Compound; Space group; Case; Functional; Result
Ba3Ti3O6(BO3)2; P-62m; negative charge carriers (e⁻); HSE06 with spin–orbit coupling; "Seebeck coefficient at 900 K (doping 1e+18 per cm³) -681 μV/K; Seebeck coefficient at 900 K (doping 1e+19 per cm³) -483 μV/K; Seebeck coefficient at 900 K (doping 1e+20 per cm³) -286 μV/K; Seebeck coefficient at 900 K (doping 1e+21 per cm³) -96 μV/K"
La2MgAu4Sn3; P-4m2; -; r2SCAN; "field gradient Vzz (La) 5.43 ×10²¹ V/m²; field gradient's asymmetry (La) 0.87; quadrupole coupling size (La) 27.0 MHz; highest NQR line (La) 5.32 MHz; field gradient Vzz (Mg) -0.50 ×10²¹ V/m²; field gradient's asymmetry (Mg) 0.00"
Ba5P4; Cmce; -; r2SCAN+rVV10; "shear modulus 19.7 GPa; Young's modulus 50.5 GPa; Poisson ratio 0.28; density 4.63 g/cm³; hydrostatic bulk modulus 38.8 GPa; universal anisotropy index 0.59"
RbPaNb2O8; P-3m1; -; r2SCAN; "energy above hull 101 meV/atom; cohesive energy 6.58 eV/atom; density 4.26 g/cm³; formation energy with spin-orbit coupling -3.026 eV/atom"